crystal & space group & theory & result \\
\hline
In3NAs2 & I-4m2 & r2SCAN meta-GGA & unit cell volume 282.0 Å³; number of atoms in the cell 12 \\
Ti-Co-Al compound TiCo2Al2 & I4/mmm & optB86b-vdW & unit cell volume 131.6 Å³; number of formula units Z 2 \\
pre-perovskite lead titanate & - & SevenNet-0 (machine-learned potential) & unit cell volume (40 atoms) 615.1 Å³ \\
Ni-Ag-Cu compound Ni2AgCu3 & Pm & EAM (force field) & unit cell volume (6 atoms) 76.44 Å³ \\
ZrTaSi4 (zirconium tantalum silicide) & F222 & GGA-PBEsol & unit cell volume (24 atoms) 363.9 Å³ \\
Ag2CdSiTe4 & I-42m & HSE06 hybrid DFT & unit cell volume 507.0 Å³; number of atoms in the cell 16 \\
rhombohedral strontium uranate & - & rMS-RPBEl & unit cell volume (hexagonal axes, Z = 3) 252.8 Å³; volume per atom 14.05 Å³ \\
Ca-Ir-Ag compound Ca2IrAg & P4/mmm & r2SCAN meta-GGA & unit cell volume (Z = 1) 88.12 Å³ \\
GeSi2O6 & C2 & SevenNet-l3i5 (machine-learned potential) & unit cell volume 245.7 Å³; number of formula units Z 2 \\
Ru2N (ruthenium nitride) & P63/mmc & TM & unit cell volume (6 atoms) 66.04 Å³ \\
copper(II) chromate & Cmcm & r²SCAN+U & unit cell volume 282.0 Å³; number of atoms in the cell 24 \\
CaYSc2SiAs & P4/nmm & r2SCAN meta-GGA & unit cell volume 280.0 Å³; number of atoms in the cell 12; volume per atom 23.33 Å³ \\
CdZn6S7 (cadmium zinc sulfide) & R3m & r²SCAN+rVV10 & unit cell volume (hexagonal axes, Z = 3) 843.5 Å³ \\
cadmium polonide & P42/mnm & r2SCAN meta-GGA & unit cell volume (Z = 4) 324.4 Å³ \\
HfW4O12 & P-1 & r²SCAN+U & unit cell volume (17 atoms) 211.8 Å³ \\
TiTa4SiC4 & P63mc & GGA-PBE & unit cell volume 242.2 Å³; number of formula units Z 2 \\
Sr5Te3SSe & Cm & r2SCAN meta-GGA & unit cell volume (20 atoms) 683.6 Å³ \\
SnSi5C3Ge3 & P3m1 & rSCAN & unit cell volume (12 atoms) 187.9 Å³ \\
ScInN2 (scandium indium nitride) & R-3m & r2SCAN meta-GGA & unit cell volume (hexagonal axes) 144.0 Å³; number of atoms in the cell 12 \\
LaRhP (lanthanum rhodium phosphide) & I41md & HSE06 hybrid DFT & unit cell volume 243.3 Å³; number of atoms in the cell 12 \\
Ag-Zn-Ga compound Ag3Zn7Ga & P3m1 & r2SCAN meta-GGA & unit cell volume (11 atoms) 176.9 Å³ \\
ZrTi2Pd5 & I4/mmm & PET-OMAD-S (machine-learned potential) & unit cell volume (32 atoms) 504.3 Å³ \\
C6H6N4O2 & P-1 & r²SCAN+rVV10 & unit cell volume 319.7 Å³; number of atoms in the cell 36 \\
Ti2MnFePt2Al2 & P-4m2 & r2SCAN meta-GGA & unit cell volume (8 atoms) 109.7 Å³ \\